Simulation summary

* tetragonal CaRh2Si2 [No. 139]: r2SCAN ħω_p 4.64 eV, √⟨v_F²⟩ 7.01 ×10⁵ m/s, ρλ 16.4 ×10⁻¹⁶ Ω m², minimum plasma frequency 4.18 eV, maximum Drude plasma frequency 5.45 eV, ρλ product along the best axis 13.2 ×10⁻¹⁶ Ω m²
* orthorhombic TiWB3 [No. 63]: r2SCAN ħω_p 4.91 eV, √⟨v_F²⟩ 5.83 ×10⁵ m/s, ρλ 12.5 ×10⁻¹⁶ Ω m², minimum plasma frequency 4.66 eV, maximum Drude plasma frequency 5.06 eV, ρλ product along the best axis 11.7 ×10⁻¹⁶ Ω m²
* monoclinic Cs3YTh2Se6 [No. 12]: r²SCAN+rVV10 ħω_p 2.39 eV, √⟨v_F²⟩ 3.71 ×10⁵ m/s, ρλ 33.0 ×10⁻¹⁶ Ω m², minimum plasma frequency 1.42 eV, maximum Drude plasma frequency 2.75 eV, ρλ product along the best axis 25.0 ×10⁻¹⁶ Ω m²
* cubic RuPd7 [No. 225]: r2SCAN ħω_p 3.43 eV, √⟨v_F²⟩ 2.27 ×10⁵ m/s, ρλ 11.4 ×10⁻¹⁶ Ω m²
* rhombohedral Er2Zn17 [No. 166]: r2SCAN ħω_p 4.35 eV, √⟨v_F²⟩ 7.43 ×10⁵ m/s, ρλ 20.1 ×10⁻¹⁶ Ω m², minimum plasma frequency 4.30 eV, maximum Drude plasma frequency 4.47 eV, ρλ product along the best axis 19.7 ×10⁻¹⁶ Ω m²
* orthorhombic FeNi2Cu [No. 47]: r2SCAN ħω_p 6.58 eV, √⟨v_F²⟩ 5.91 ×10⁵ m/s, ρλ 7.93 ×10⁻¹⁶ Ω m², minimum plasma frequency 5.83 eV, maximum Drude plasma frequency 7.28 eV, ρλ product along the best axis 5.58 ×10⁻¹⁶ Ω m²
* orthorhombic Hf4GeN2 [No. 63]: r2SCAN ħω_p 3.12 eV, √⟨v_F²⟩ 3.85 ×10⁵ m/s, ρλ 21.3 ×10⁻¹⁶ Ω m², minimum plasma frequency 2.48 eV, maximum Drude plasma frequency 3.86 eV, ρλ product along the best axis 14.7 ×10⁻¹⁶ Ω m²
* orthorhombic PtCu2Al6 [No. 71]: r2SCAN ħω_p 7.28 eV, √⟨v_F²⟩ 10.3 ×10⁵ m/s, ρλ 9.92 ×10⁻¹⁶ Ω m², minimum plasma frequency 6.99 eV, maximum Drude plasma frequency 7.64 eV, ρλ product along the best axis 8.92 ×10⁻¹⁶ Ω m²
* orthorhombic divanadium nitride [No. 60]: r2SCAN ħω_p 3.58 eV, √⟨v_F²⟩ 2.85 ×10⁵ m/s, ρλ 11.4 ×10⁻¹⁶ Ω m², minimum plasma frequency 2.91 eV, maximum Drude plasma frequency 4.33 eV, ρλ product along the best axis 8.24 ×10⁻¹⁶ Ω m²
* orthorhombic Tm5Pd2In4 [No. 55]: r2SCAN ħω_p 3.03 eV, √⟨v_F²⟩ 3.90 ×10⁵ m/s, ρλ 23.1 ×10⁻¹⁶ Ω m², minimum plasma frequency 1.88 eV, maximum Drude plasma frequency 4.28 eV, ρλ product along the best axis 13.4 ×10⁻¹⁶ Ω m²
* cubic ErGa3 [No. 221]: r2SCAN ħω_p 7.35 eV, √⟨v_F²⟩ 9.52 ×10⁵ m/s, ρλ 9.38 ×10⁻¹⁶ Ω m²
* Ca4ZnIn [C2/c]: r2SCAN ħω_p 2.18 eV, √⟨v_F²⟩ 3.30 ×10⁵ m/s, ρλ 37.8 ×10⁻¹⁶ Ω m², minimum plasma frequency 1.29 eV, maximum Drude plasma frequency 2.84 eV, ρλ product along the best axis 25.5 ×10⁻¹⁶ Ω m²